Calculated properties

Calculations on Na₃Tl₃VBr₈ [R-3m, no. 166] with r²SCAN+U+rVV10 shifted to the HSE06 gap yield an onset of direct absorption at 1 per μm of 4.46 eV, a calculated onset above band gap of 1.51 eV, an onset of direct absorption at 10 per μm of 4.86 eV, a direct absorption at 589 nm of 0.00 per μm and an efficiency of an ideal solar cell 0.5 μm thick by direct absorption of 0.8 %. With r²SCAN+rVV10 shifted to the HSE06 gap, we obtain for C₄H₁₂F₁₀N₂Th₂ [P2₁/c, no. 14] an onset of direct absorption at 1 per μm of 9.16 eV, a calculated onset above band gap of 0.10 eV, an onset of direct absorption at 10 per μm of 9.39 eV, a direct absorption at 589 nm of 0.00 per μm and an efficiency of an ideal solar cell 0.5 μm thick by direct absorption of 0.0 %. Calculations on Ba₂CoO₄ [Cmcm, no. 63] with r²SCAN+U shifted to the HSE06 gap yield an onset of direct absorption at 1 per μm of 3.27 eV, a calculated onset above band gap of 0.13 eV, an onset of direct absorption at 10 per μm of 3.82 eV, a direct absorption at 589 nm of 0.00 per μm and an efficiency of an ideal solar cell 0.5 μm thick by direct absorption of 2.5 %. Calculations on NaOH (sodium hydroxide) [P2₁/m, no. 11] with r²SCAN+rVV10 shifted to the HSE06 gap yield an onset of direct absorption at 1 per μm of 5.40 eV, a calculated onset above band gap of 0.03 eV, an onset of direct absorption at 10 per μm of 6.17 eV, a direct absorption at 589 nm of 0.00 per μm and an efficiency of an ideal solar cell 0.5 μm thick by direct absorption of 0.0 %. With r²SCAN+rVV10 shifted to the HSE06 gap, we obtain for C14H12CuN6O2S2 [P-1] an onset of direct absorption at 1 per μm of 3.61 eV, a calculated onset above band gap of 0.72 eV, a direct absorption at 589 nm of 0.00 per μm and an efficiency of an ideal solar cell 0.5 μm thick by direct absorption of 1.1 %. Calculations on C7H11NO3S [Cc] with r²SCAN+rVV10 shifted to the HSE06 gap yield an onset of direct absorption at 1 per μm of 7.03 eV, a calculated onset above band gap of 0.25 eV, an onset of direct absorption at 10 per μm of 8.31 eV, a direct absorption at 589 nm of 0.00 per μm and an efficiency of an ideal solar cell 0.5 μm thick by direct absorption of 0.0 %. With r²SCAN shifted to the HSE06 gap, we obtain for TlSr₂TaO₆ [P2₁/c, no. 14] an onset of direct absorption at 1 per μm of 4.26 eV, a calculated onset above band gap of 0.50 eV, an onset of direct absorption at 10 per μm of 4.63 eV, a direct absorption at 589 nm of 0.00 per μm and an efficiency of an ideal solar cell 0.5 μm thick by direct absorption of 0.0 %. Calculations on YZrF₇ [P2₁, no. 4] with r²SCAN shifted to the HSE06 gap yield an onset of direct absorption at 1 per μm of 8.65 eV, a calculated onset above band gap of 0.23 eV, an onset of direct absorption at 10 per μm of 8.76 eV, a direct absorption at 589 nm of 0.00 per μm and an efficiency of an ideal solar cell 0.5 μm thick by direct absorption of 0.0 %. Calculations on C8H8Cd2N16 [P21/c] with r²SCAN+rVV10 shifted to the HSE06 gap yield an onset of direct absorption at 1 per μm of 2.75 eV, a calculated onset above band gap of 0.01 eV, an onset of direct absorption at 10 per μm of 2.83 eV, a direct absorption at 589 nm of 0.00 per μm and an efficiency of an ideal solar cell 0.5 μm thick by direct absorption of 6.4 %. With r²SCAN shifted to the HSE06 gap, we obtain for Na₃Ga(SO₄)₃ [R-3, no. 148] an onset of direct absorption at 1 per μm of 7.47 eV, a calculated onset above band gap of 0.51 eV, an onset of direct absorption at 10 per μm of 7.94 eV, a direct absorption at 589 nm of 0.00 per μm and an efficiency of an ideal solar cell 0.5 μm thick by direct absorption of 0.0 %. With r²SCAN+rVV10 shifted to the HSE06 gap, we obtain for PHSF₂ [P2₁/c, no. 14] an onset of direct absorption at 1 per μm of 5.63 eV, a calculated onset above band gap of 0.01 eV, an onset of direct absorption at 10 per μm of 5.94 eV, a direct absorption at 589 nm of 0.00 per μm and an efficiency of an ideal solar cell 0.5 μm thick by direct absorption of 0.0 %. With r²SCAN shifted to the HSE06 gap, we obtain for ZnBe₂Cl₆ [C2/c, no. 15] an onset of direct absorption at 1 per μm of 6.61 eV, a calculated onset above band gap of 0.08 eV, an onset of direct absorption at 10 per μm of 6.91 eV, a direct absorption at 589 nm of 0.00 per μm and an efficiency of an ideal solar cell 0.5 μm thick by direct absorption of 0.0 %. Calculations on Rb₂Cr₂UO₁₀ [P-1, no. 2] with r²SCAN shifted to the HSE06 gap + spin-orbit coupling yield an onset of direct absorption at 1 per μm of 3.77 eV, a calculated onset above band gap of 0.03 eV, an onset of direct absorption at 10 per μm of 4.19 eV, a direct absorption at 589 nm of 0.00 per μm and an efficiency of an ideal solar cell 0.5 μm thick by direct absorption of 0.3 %. Calculations on Li2SrPaCl8 [Cmmm] with r²SCAN+rVV10 shifted to the HSE06 gap yield an onset of direct absorption at 1 per μm of 4.53 eV, a calculated onset above band gap of 1.26 eV, an onset of direct absorption at 10 per μm of 6.45 eV, a direct absorption at 589 nm of 0.00 per μm and an efficiency of an ideal solar cell 0.5 μm thick by direct absorption of 0.1 %. With r²SCAN shifted to the HSE06 gap, we obtain for AgHgVO₄ [C2, no. 5] an onset of direct absorption at 1 per μm of 3.23 eV, a calculated onset above band gap of 0.44 eV, an onset of direct absorption at 10 per μm of 4.19 eV, a direct absorption at 589 nm of 0.00 per μm and an efficiency of an ideal solar cell 0.5 μm thick by direct absorption of 2.2 %. Calculations on K₂Na₂Sb₂F₁₀·3H₂O [Cmcm, no. 63] with r²SCAN shifted to the HSE06 gap yield an onset of direct absorption at 1 per μm of 6.20 eV, a calculated onset above band gap of 0.14 eV, an onset of direct absorption at 10 per μm of 6.31 eV, a direct absorption at 589 nm of 0.00 per μm and an efficiency of an ideal solar cell 0.5 μm thick by direct absorption of 0.0 %. With r²SCAN shifted to the HSE06 gap, we obtain for KNaBeH₄ [P6₃, no. 173] an onset of direct absorption at 1 per μm of 5.86 eV, a calculated onset above band gap of 0.20 eV, an onset of direct absorption at 10 per μm of 5.89 eV, a direct absorption at 589 nm of 0.00 per μm and an efficiency of an ideal solar cell 0.5 μm thick by direct absorption of 0.0 %. With r²SCAN shifted to the HSE06 gap, we obtain for PbZnF₆ [R-3, no. 148] an onset of direct absorption at 1 per μm of 4.48 eV, a calculated onset above band gap of 0.39 eV, an onset of direct absorption at 10 per μm of 5.29 eV, a direct absorption at 589 nm of 0.00 per μm and an efficiency of an ideal solar cell 0.5 μm thick by direct absorption of 0.0 %. Calculations on ScIrCl₆ [C2, no. 5] with r²SCAN+rVV10 shifted to the HSE06 gap yield an onset of direct absorption at 1 per μm of 3.75 eV, a calculated onset above band gap of 0.14 eV, an onset of direct absorption at 10 per μm of 3.88 eV, a direct absorption at 589 nm of 0.00 per μm and an efficiency of an ideal solar cell 0.5 μm thick by direct absorption of 0.4 %. With r²SCAN shifted to the HSE06 gap, we obtain for BaTmNpO₆ [P-31c, no. 163] (remark: 4f levels left out) an onset of direct absorption at 1 per μm of 3.25 eV, a calculated onset above band gap of 0.06 eV, an onset of direct absorption at 10 per μm of 4.18 eV, a direct absorption at 589 nm of 0.00 per μm and an efficiency of an ideal solar cell 0.5 μm thick by direct absorption of 2.1 %. With r²SCAN shifted to the HSE06 gap, we obtain for GaZrF₅ [P2₁/c, no. 14] an onset of direct absorption at 1 per μm of 4.39 eV, a calculated onset above band gap of 0.07 eV, an onset of direct absorption at 10 per μm of 4.75 eV, a direct absorption at 589 nm of 0.00 per μm and an efficiency of an ideal solar cell 0.5 μm thick by direct absorption of 0.0 %. Calculations on C₇NClF₄ [Pca2₁, no. 29] with r²SCAN+rVV10 shifted to the HSE06 gap yield an onset of direct absorption at 1 per μm of 4.47 eV, a calculated onset above band gap of 0.00 eV, an onset of direct absorption at 10 per μm of 4.54 eV, a direct absorption at 589 nm of 0.00 per μm and an efficiency of an ideal solar cell 0.5 μm thick by direct absorption of 0.0 %. With r²SCAN+U shifted to the HSE06 gap, we obtain for Li3Mg2UO6 [C2/m] an onset of direct absorption at 1 per μm of 4.14 eV, a calculated onset above band gap of 0.13 eV, an onset of direct absorption at 10 per μm of 5.89 eV, a direct absorption at 589 nm of 0.00 per μm and an efficiency of an ideal solar cell 0.5 μm thick by direct absorption of 0.0 %. With r²SCAN shifted to the HSE06 gap, we obtain for CuSe₃O₉ [Cc, no. 9] an onset of direct absorption at 1 per μm of 3.93 eV, a calculated onset above band gap of 0.14 eV, an onset of direct absorption at 10 per μm of 4.98 eV, a direct absorption at 589 nm of 0.00 per μm and an efficiency of an ideal solar cell 0.5 μm thick by direct absorption of 0.1 %. With r²SCAN+rVV10 shifted to the HSE06 gap, we obtain for C₂₆H₃₆Cd₂N₂Se₆ [P-1, no. 2] an onset of direct absorption at 1 per μm of 3.49 eV, a calculated onset above band gap of 0.09 eV, an onset of direct absorption at 10 per μm of 3.78 eV, a direct absorption at 589 nm of 0.00 per μm and an efficiency of an ideal solar cell 0.5 μm thick by direct absorption of 1.3 %. Calculations on Cs₃CaHg₂F₉ [P-3m1, no. 164] with r²SCAN shifted to the HSE06 gap yield an onset of direct absorption at 1 per μm of 4.23 eV, a calculated onset above band gap of 0.19 eV, an onset of direct absorption at 10 per μm of 5.90 eV, a direct absorption at 589 nm of 0.00 per μm and an efficiency of an ideal solar cell 0.5 μm thick by direct absorption of 0.0 %. Calculations on Ca₃Ga₃SbSi₂O₁₄ [P321, no. 150] with r²SCAN shifted to the HSE06 gap yield an onset of direct absorption at 1 per μm of 5.81 eV, a calculated onset above band gap of 0.30 eV, an onset of direct absorption at 10 per μm of 6.33 eV, a direct absorption at 589 nm of 0.00 per μm and an efficiency of an ideal solar cell 0.5 μm thick by direct absorption of 0.0 %. With r²SCAN+rVV10 shifted to the HSE06 gap, we obtain for C₁₀H₆N₈ [P2₁/c, no. 14] an onset of direct absorption at 1 per μm of 3.06 eV, a calculated onset above band gap of 0.27 eV, an onset of direct absorption at 10 per μm of 4.17 eV, a direct absorption at 589 nm of 0.00 per μm and an efficiency of an ideal solar cell 0.5 μm thick by direct absorption of 4.4 %. With r²SCAN shifted to the HSE06 gap, we obtain for GaAlF6 [R-3] an onset of direct absorption at 1 per μm of 9.27 eV, a calculated onset above band gap of 0.34 eV, an onset of direct absorption at 10 per μm of 9.61 eV, a direct absorption at 589 nm of 0.00 per μm and an efficiency of an ideal solar cell 0.5 μm thick by direct absorption of 0.0 %. Calculations on Cs₂Rb₃AgCl₆ [C2/m, no. 12] with r²SCAN+rVV10 shifted to the HSE06 gap yield an onset of direct absorption at 1 per μm of 5.86 eV, a calculated onset above band gap of 1.17 eV, an onset of direct absorption at 10 per μm of 6.37 eV, a direct absorption at 589 nm of 0.00 per μm and an efficiency of an ideal solar cell 0.5 μm thick by direct absorption of 0.0 %. Calculations on RbICl4 [I4/mcm] with r²SCAN+rVV10 shifted to the HSE06 gap yield an onset of direct absorption at 1 per μm of 3.62 eV, a calculated onset above band gap of 0.16 eV, an onset of direct absorption at 10 per μm of 4.16 eV, a direct absorption at 589 nm of 0.00 per μm and an efficiency of an ideal solar cell 0.5 μm thick by direct absorption of 0.6 %.